Simulation summary

TiTaNbC₃ (I4mm) by r2SCAN -> formation energy -0.87 eV/atom
Co2GaAl4 (Cmcm), double counting: fixed, kelvin: 600 by PBEsol+DMFT at 600 K with a fixed double counting, paramagnetic -> E_g (DMFT, paramagnetic) 0.0 eV, ratio of the DMFT effective mass to the band mass 1.2, linear specific-heat coefficient γ (DMFT, per f.u.) 2.3 mJ/(mol K²), maximum persistent local magnetic moment along one axis in the paramagnetic state (DMFT) 0.0 μB, max. local √⟨m_z²⟩ (DMFT) 1.34 μB
iron(IV) fluoride (FeF₄) (Im3̄) by PBE -> largest atom-resolved magnetic moment 2.89 μB, magnetisation μ_0M 0.58 T, lowest energy among non-FM spin configurations, referenced to FM 0.9 meV per magnetic atom
BeCdSi2As4 (Pc) by r2SCAN+rVV10 -> net spin moment 0.00 μB per atom
MnCoB2 (P21/m) by SevenNet-l3i5 (machine-learned potential) -> average volume per atom 8.0 Å³ per atom
pyrochlore gadolinium hafnate by r2SCAN -> formation energy -3.80 eV/atom
LiBa₄HgTlF (Imm2), spin-unpolarized by r2SCAN -> density ρ 5.51 g/cm³, atomisation energy per atom 2.68 eV/atom, DOS at the Fermi level 0.81 per eV per atom
Mg₄AgAu₃ (Im3̄m) by PET-OMAD-S (machine-learned potential) -> isotropic aggregate V_S 1.813 km s⁻¹, elastic-constant Debye temperature T_D 233.9 K
Sr2PtN2 (I4/mmm) by r2SCAN -> largest atom-resolved magnetic moment 0.52 μB, magnetisation μ_0M 0.00 T, lowest energy among non-FM spin configurations, referenced to FM -82 meV per magnetic atom
hexagonal Bi₂Ge₂Te₅ by r2SCAN+D4 -> theoretical band gap 0.00 eV
Li₂Ge (P3̄m1) by PBEsol with the coupling to phonons -> Sommerfeld constant γ 2.25 mJ/(mol K²)
Be₅Al₃B₄ (P4̄3m) by PBE -> density ρ 2.42 g/cm³, atomisation energy per atom 4.52 eV/atom, DOS at the Fermi level 0.13 per eV per atom
SrLuCuTe₃ (Cmcm) by r2SCAN+rVV10 -> formation energy -1.36 eV/atom
magnesium fluosilicate (MgSiF₆) (R3̄) by r2SCAN -> density ρ 3.08 g/cm³, energy above the convex hull of competing phases -60 meV/atom, atomisation energy per atom 5.07 eV/atom
magnesium nitride chloride (Mg₂NCl) (I4̄2d) by r2SCAN -> average volume per atom 17.6 Å³ per atom
TmNi₄In (F4̄3m) by r2SCAN -> density ρ 10.33 g/cm³, energy above the convex hull of competing phases -44 meV/atom, DOS at the Fermi level 0.74 per eV per atom